Computed values

Q: What does PET-OMat-S (machine-learned potential) give for body-centered tetragonal In?
A: The unit cell volume (2 atoms) is 55.02 Å³ and the volume per atom is 27.51 Å³.

Q: What does DFT (PBEsol) give for ZrTiC (space group #160)?
A: The volume of the conventional unit cell (hexagonal axes, 9 atoms) is 132.7 Å³ and the volume per atom is 14.74 Å³.

Task: estimate the MACE-MPA-0 (machine-learned potential) result for K2YAgBr6 (space group Fm-3m).
Answer: unit cell volume (Z = 4) 1441 Å³

Task: estimate the r²SCAN+rVV10 result for Ni2AsI (space group #160).
Answer: volume of the unit cell (hexagonal axes, Z = 3) 240.7 Å³

Task: estimate the hybrid DFT (HSE06) result for SnCl2F (space group I4/mmm).
Answer: unit cell volume (16 atoms) 479.1 Å³

Q: What does PET-OMAD-S (machine-learned potential) give for Mo3Ge (space group P4/mmm)?
A: The unit-cell volume (4 atoms) is 59.80 Å³.

Task: estimate the DFT (PBEsol) result for BeMnS2 (space group #122).
Answer: unit cell volume (Z = 4) 265.7 Å³

Q: What does DFT (PBE) give for B2 MgAg (space group #221)?
A: The unit cell volume (2 atoms) is 37.04 Å³.